Simulation summary

r²SCAN run on AgCu2GeF8 (P-1) finished: elastic stiffness C44 = 26.7 GPa, elastic stiffness C55 = 15.5 GPa, elastic stiffness C66 = 10.8 GPa, elastic stiffness C14 = -0.2 GPa, elastic stiffness C15 = 0.6 GPa, elastic stiffness C16 = 7.6 GPa